Computed values

[r²SCAN] Rb2O2 in P-62m: unit cell volume = 251.5 Å³, number of atoms in the cell = 12
[GGA-PBE] Mg1 N2 Si1 in #160: unit cell volume (hexagonal axes, 12 atoms) = 133.0 Å³
[r2SCAN+U] Cu10 Mg1 O26 P6 in #2: volume of the unit cell (Z = 1) = 491.9 Å³, volume per atom = 11.44 Å³
[SevenNet-l3i5 (machine-learned potential)] Cd3 La1 Zr2 in #123 (remark: doubtful: it relaxed to a cell whose proportions differ from the given one's by over 8%): unit-cell volume = 143.8 Å³, number of atoms in the cell = 6
[r2SCAN+U] CaTi2O4 in I41/a: conventional cell volume (28 atoms) = 353.9 Å³
[PET-OMAD-S (machine-learned potential)] GaAl3P3Bi in R3m: cell volume V (hexagonal axes) = 546.3 Å³, number of atoms in the cell = 24
[GGA-PBEsol] eta-Cu2In in P63/mmc: unit-cell volume = 88.07 Å³, number of atoms in the cell = 6
[HSE] Mn1 Y2 Zn3 in #123 (remark: doubtful): unit cell volume (Z = 1) = 123.7 Å³
[r²SCAN] Ir3Te2Se4 in Cm: conventional cell volume = 379.0 Å³, number of formula units Z = 2, volume per atom = 21.05 Å³
[DFT-LDA] fluorite CdF₂ in #225: unit cell volume (12 atoms) = 149.6 Å³, volume per atom = 12.47 Å³
[MACE-MPA-0+D3(BJ) (machine-learned potential)] Ba1 Cl2 in #189: unit cell volume (Z = 3) = 263.2 Å³, volume per atom = 29.25 Å³
[GGA-PBEsol] O8 Sn3 W1 in #71: cell volume V (Z = 2) = 294.3 Å³, volume per atom = 12.26 Å³
[GGA-PBEsol] Ni2GaAl in P63/mmc: cell volume (8 atoms) = 100.8 Å³
[r2SCAN+U+rVV10] LiTlMnBr6 in P312: conventional cell volume = 239.9 Å³, number of atoms in the cell = 9
[MACE-MPA-0 (machine-learned potential)] Fe1 Ga12 Ni3 in #38: cell volume V (32 atoms) = 520.4 Å³
[r2SCAN+rVV10] F6 K1 Rb1 in #97: unit cell volume = 260.2 Å³, number of formula units Z = 2
[MACE-MPA-0 (machine-learned potential)] F3 Mn1 in #221: unit cell volume (Z = 1) = 60.94 Å³
[r2SCAN+rVV10] Ag1 Al1 Sn1 in #216: unit cell volume (12 atoms) = 259.3 Å³
[optPBE-vdW] Mo1 Re1 S3 Te1 in #156: unit cell volume = 121.1 Å³, number of atoms in the cell = 6
[r2SCAN+rVV10] BaTaS3 in P63/mmc: unit-cell volume (10 atoms) = 231.9 Å³
[GGA-PBE] C1 Mn1 Ni3 in #221: cell volume (5 atoms) = 54.65 Å³
[GGA-PBE] Ag5 Zr1 in #216: cell volume = 453.2 Å³, number of formula units Z = 4, volume per atom = 18.88 Å³
[r2SCAN+rVV10] TlErIn2Br6 in R3: conventional cell volume (hexagonal axes) = 1040 Å³, number of atoms in the cell = 30
[PET-OMat-S (machine-learned potential)] WTi2VO8 in Pm: unit-cell volume = 134.1 Å³, number of formula units Z = 1